Calculated properties

r2SCAN+rVV10 predicts that Ag2BaLaSb2 in P-3m1 has a density of states at the Fermi level of 0.49 per eV per atom.